Calculated properties

Sc2TeSe (R-3m) by r2SCAN -> mean Bader charge (Sc) 1.54 e, mean Bader charge (Te) -1.37 e, mean Bader charge (Se) -1.71 e
HgAl4As4Se (R3m, rhombohedral) by PBEsol -> lowest optical phonon at the zone centre (negative if imaginary) 24.22 cm⁻¹
Cu2HgSnS4 (I-42m, tetragonal) by r2SCAN -> sunlight absorbed by an opaque piece 71 %, daylight through a 10 nm film 59 %, width of hyperbolic range 0.00 eV, mean interband ε2 from 800 to 2500 nm 3.9
NbMo4 (I4/m, tetragonal), (100) surface, t_film = 3.5 Å by HSE06 -> calculated band gap 0.00 eV
NaLi2Cu2O4 (C2/m) by HSE06 -> calculated least direct gap 1.89 eV
Na3SnCl6 (R3, rhombohedral) by r2SCAN+rVV10 -> electron mass (in the ab plane) 11 m_e, electron mass (along c) 37 m_e
ordered Mg0.2Cd0.8S (R3m, rhombohedral) by vdW-DF2 (remark: without LO-TO splitting) -> highest zone-center phonon frequency 349 cm-1
hydrogen iodide (Pnma, orthorhombic) by RPA@r2SCAN -> formation energy -0.12 eV/atom
Eu3(SeO3)2Cl2 (C2, monoclinic) by r2SCAN -> net magnetic moment 1.62 μB/atom
Ag3AuF12 (P-1, triclinic) by r2SCAN -> states at Fermi level with spin-orbit coupling 0.07 per eV per atom
KSe8 (I-4m2, tetragonal) by HSE06 -> density of states within about 0.2 eV of the Fermi level 0.323 states/eV per atom
Hf3TaO (Pm-3m, cubic) by WC -> calculated band gap 0.00 eV